Computed values

With DFT-r2SCAN, we obtain for Rh3NiSr2 [R-3m] an energy above the convex hull of 10 meV/atom, an E_coh of 4.31 eV per atom, an electronic DOS g(EF) of 0.84 per eV per atom, a Sommerfeld constant without mass enhancement of 11.82 mJ/(mol K²) and a ρ of 8.17 g cm⁻³.

Calculations on PdAg5 [Cmmm] with DFT-r2SCAN yield an energy above the convex hull of 0.0 meV/atom, an E_coh of 3.13 eV per atom, an electronic DOS g(EF) of 0.24 per eV per atom, a Sommerfeld constant without mass enhancement of 3.36 mJ/(mol K²) and a ρ of 10.62 g cm⁻³.

Calculations on half-Heusler LuPtBi [F-43m] with PET-OMAD-S (machine-learned potential) yield a lowest ω_opt(Γ) (< 0 if imaginary) of 119.1 1/cm, an average linear CTE at 300 K of 12.64 ppm/K, a Grüneisen parameter at 300 K of 2.240, a constant-pressure heat capacity at 300 K of 75.18 J/(mol K) and an entropy S at T = 298.15 K of 134.46 J/(mol K).

With DFT-r2SCAN, we obtain for Ni6SiB2 [Immm] an energy above the convex hull of 25 meV/atom, an E_coh of 5.35 eV per atom, an electronic DOS g(EF) of 0.54 per eV per atom, a Sommerfeld constant without mass enhancement of 11.43 mJ/(mol K²) and a ρ of 7.93 g cm⁻³.

With PET-OMAD-S (machine-learned potential), we obtain for FeCoAl2 [Fm-3m] (at 15 GPa) a lowest ω_opt(Γ) (< 0 if imaginary) of 282.7 1/cm, an average linear CTE at 300 K of 7.037 ppm/K, a Grüneisen parameter at 300 K of 1.629, a constant-pressure heat capacity at 300 K of 83.20 J/(mol K) and an entropy S at T = 298.15 K of 74.48 J/(mol K).

With DFT-r2SCAN, we obtain for Rh9W2Mg [P4/mmm] an energy above the convex hull of 6 meV/atom, an E_coh of 5.84 eV per atom, an electronic DOS g(EF) of 0.63 per eV per atom, a Sommerfeld constant without mass enhancement of 17.8 mJ/(mol K²), a ρ of 12.88 g cm⁻³ and an E_form (SOC) of -0.278 eV per atom.

With PET-MAD, harmonic, on a structure that the potential relaxed and DFT didn't, we obtain for TiCrSrO6 [P-1] a MLIP ratio of the top to the bottom of the first phonon gap (1 if gapless) of 1.02, a vibrational zero-point energy calculated with a machine learning force field of 70.5 meV/atom and a vibrational contribution to the entropy at T = 298 K (ML potential) of 187.2 J/(mol K).

Calculations on a-(SiO2)0.575(CaO)0.183(MgO)0.099(Na2O)0.11(Li2O)0.033 with r2SCAN+rVV10 (remark: a learned potential made the glass) yield a vibrational contribution to the entropy at 300 K of 2.07 k_B per atom and a vibrational zero-point energy of 86.9 meV/atom.

With PBEsol+DMFT, we obtain for MnS2 [Fmm2] a Sommerfeld coefficient γ of 21.165 mJ/(mol K²).

Calculations on ZnPt6Ni5 [Cmmm] with DFT-r2SCAN yield an energy above the convex hull of 7 meV/atom, an E_coh of 5.11 eV per atom, an electronic DOS g(EF) of 0.81 per eV per atom, a Sommerfeld constant without mass enhancement of 23.0 mJ/(mol K²), a ρ of 15.91 g cm⁻³ and an E_form (SOC) of -0.196 eV per atom.

With PBEsol+DMFT, we obtain for the (100) surface of ScZrTi2P2 [I4mm] (5.5 Å film) a Sommerfeld coefficient γ of 33.702 mJ/(mol K²).

Calculations on ZnAg4Sr [P-6m2] with DFT-r2SCAN yield an energy above the convex hull of 19 meV/atom, an E_coh of 2.64 eV per atom, an electronic DOS g(EF) of 0.39 per eV per atom, a Sommerfeld constant without mass enhancement of 5.46 mJ/(mol K²) and a ρ of 7.67 g cm⁻³.

Calculations on ZnNbTa2 [P4/mmm] with DFT-r2SCAN yield an energy above the convex hull of 92 meV/atom, an E_coh of 5.96 eV per atom, an electronic DOS g(EF) of 0.79 per eV per atom, a Sommerfeld constant without mass enhancement of 7.44 mJ/(mol K²), a ρ of 12.73 g cm⁻³ and an E_form (SOC) of -0.010 eV per atom.

Calculations on β-ditantalum nitride (Ta2N) with DFT-r2SCAN yield a vibrational entropy at 50 K of 5.4 J/(mol K), a vibrational entropy at 100 K of 22.5 J/(mol K), a vibrational entropy at 200 K of 52.5 J/(mol K), a vibrational entropy at 298 K of 75.0 J/(mol K), a vibrational entropy at 600 K of 121.5 J/(mol K) and a vibrational entropy at 1000 K of 158.4 J/(mol K). Experimentally, Ta2N (hexagonal) has a standard entropy of 74.5 J/(mol K) (298 K).

With DFT-r2SCAN, we obtain for Ti2Se3 [C2/c] an energy above the convex hull of 85 meV/atom, an E_coh of 4.66 eV per atom, an electronic DOS g(EF) of 0.37 per eV per atom, a Sommerfeld constant without mass enhancement of 4.40 mJ/(mol K²) and a ρ of 5.38 g cm⁻³.

Calculations on silica (SiO2) [C222] with DFT-r2SCAN yield a vibrational entropy at 50 K of 4.5 J/(mol K), a vibrational entropy at 100 K of 12.3 J/(mol K), a vibrational entropy at 200 K of 29.1 J/(mol K), a vibrational entropy at 298 K of 44.4 J/(mol K), a vibrational entropy at 600 K of 82.2 J/(mol K) and a vibrational entropy at 1000 K of 115.8 J/(mol K). Experiment gives SiO2 (α) a standard entropy of 41.8 J/(mol K) (298.15 K).

Calculations on Hf3InP [Cmcm] with DFT-r2SCAN yield an energy above the convex hull of 90 meV/atom, an E_coh of 5.65 eV per atom, an electronic DOS g(EF) of 0.62 per eV per atom, a Sommerfeld constant without mass enhancement of 7.35 mJ/(mol K²), a ρ of 10.92 g cm⁻³ and an E_form (SOC) of -0.681 eV per atom.

With PBEsol+DMFT, we obtain for Co3PdTe8 [C2/m] a Sommerfeld coefficient γ of 14.34 mJ/(mol K²).

With r2SCAN+rVV10, we obtain for a-Si0.84B0.16OxNy (N/(N+O) = 0.83) (remark: a learned potential made the glass) a vibrational contribution to the entropy at 300 K of 1.194 k_B per atom and a vibrational zero-point energy of 115 meV/atom.

Calculations on InTl2Mo3Hf6 [Cmmm] with PBEsol+DMFT yield a Sommerfeld coefficient γ of 18.17 mJ/(mol K²).

Calculations on BeZn3Te4 [Pmn21] with r2SCAN+rVV10, harmonic, at constant volume yield a harmonic heat capacity at 298 K by r2SCAN of 186.4 J/(mol K).

Calculations on AlCdPS [R3m] with DFT-r2SCAN yield a lowest ω_opt(Γ) (< 0 if imaginary) of 71.71 1/cm, an average linear CTE at 300 K of 4.471 ppm/K, a Grüneisen parameter at 300 K of 0.626, a constant-pressure heat capacity at 300 K of 87.48 J/(mol K) and an entropy S at T = 298.15 K of 110.12 J/(mol K).

With DFT-r2SCAN, we obtain for InSi23 [Pm-3n] a vibrational entropy at 50 K of 31 J/(mol K), a vibrational entropy at 100 K of 120 J/(mol K), a vibrational entropy at 200 K of 326 J/(mol K), a vibrational entropy at 298 K of 506 J/(mol K), a vibrational entropy at 600 K of 881 J/(mol K) and a vibrational entropy at 1000 K of 1176 J/(mol K).

Calculations on a-Si0.61Ti0.3Nb0.09O2.045 with r2SCAN+rVV10 (remark: a learned potential made the glass) yield a vibrational contribution to the entropy at 300 K of 1.94 k_B per atom and a vibrational zero-point energy of 92.6 meV/atom.